Calculated properties

## MnFe3O5 (No. 63), (132) facet, top layer O (out of FeO), then Fe (out of FeO) and O
r2SCAN+U results
surface energy: 1.06 J/m²

## Y2ScO3N (No. 160), (10-14) facet
DFT-r2SCAN results
remark: may be polar
surface energy: 1.53 J/m²

## NaAlSi6O(CN2)4N6 (No. 4), (001) facet
DFT-r2SCAN results
surface energy: 0.91 J/m²

## In8Ge7O24(CO4) (No. 1), (010) facet
DFT-r2SCAN results
surface energy: 0.94 J/m²